Simulation summary

Formula; Space group; Theory; Result; experiment
orthorhombic CrRhV6; Cmmm; r²SCAN; "single-crystal elastic constant C44 118 GPa; single-crystal elastic constant C55 60.9 GPa"; -
monoclinic AsLaO3; P21/m; r²SCAN; single-crystal elastic constant C46 16.2 GPa; -
Na3SrB5O10; P-1; r²SCAN; "single-crystal elastic constant C44 27.5 GPa; single-crystal elastic constant C55 33.8 GPa; single-crystal elastic constant C66 21.4 GPa; single-crystal elastic constant C14 7.0 GPa; single-crystal elastic constant C15 -0.2 GPa; single-crystal elastic constant C16 11.8 GPa"; -
monoclinic Mo5Zr; C2/m; r²SCAN; single-crystal elastic constant C46 3.8 GPa; -
monoclinic Cl6K3Tl; P21/c; r²SCAN+rVV10; single-crystal elastic constant C46 -2.0 GPa; -
cubic ordered Mg0.25Cd0.75S; P-43m; r²SCAN+rVV10; "single-crystal elastic constant C11 74.4 GPa; single-crystal elastic constant C12 56.3 GPa; single-crystal elastic constant C44 25.9 GPa"; -
tetragonal PdPt9Ti2; P4/mmm; r²SCAN; "single-crystal elastic constant C11 347 GPa; single-crystal elastic constant C12 205 GPa; single-crystal elastic constant C13 202 GPa; single-crystal elastic constant C33 349 GPa; single-crystal elastic constant C44 108 GPa; single-crystal elastic constant C66 125 GPa"; -
ScFe2Pt9; P4/mmm; r²SCAN; "single-crystal elastic constant C11 332 GPa; single-crystal elastic constant C12 187 GPa; single-crystal elastic constant C13 195 GPa; single-crystal elastic constant C33 328 GPa; single-crystal elastic constant C44 123 GPa; single-crystal elastic constant C66 112 GPa"; -
Remeika phase Ca3Rh4Sn13; -; r²SCAN; "single-crystal elastic constant C11 138 GPa; single-crystal elastic constant C12 50.5 GPa; single-crystal elastic constant C44 22.3 GPa"; C11 = 139.1 GPa (ternary stannide, 200 K), C12 = 73.3 GPa (ternary stannide, 200 K), C44 = 18.6 GPa (ternary stannide, 200 K)
rhombohedral RbS2Sm; R-3m; r²SCAN+rVV10; "single-crystal elastic constant C11 91.7 GPa; single-crystal elastic constant C12 25.3 GPa; single-crystal elastic constant C13 27.3 GPa; single-crystal elastic constant C33 78.6 GPa; single-crystal elastic constant C44 28.9 GPa; single-crystal elastic constant C14 11.0 GPa"; -
orthorhombic In2NiYb; Cmcm; r²SCAN; "single-crystal elastic constant C11 111 GPa; single-crystal elastic constant C12 55.3 GPa; single-crystal elastic constant C13 70.0 GPa; single-crystal elastic constant C22 95.3 GPa; single-crystal elastic constant C23 51.1 GPa; single-crystal elastic constant C33 111 GPa"; -
monoclinic R-13B1; P21/c; r²SCAN+rVV10; "single-crystal elastic constant C11 17.7 GPa; single-crystal elastic constant C12 6.7 GPa; single-crystal elastic constant C13 2.9 GPa; single-crystal elastic constant C22 16.0 GPa; single-crystal elastic constant C23 5.1 GPa; single-crystal elastic constant C33 16.0 GPa"; -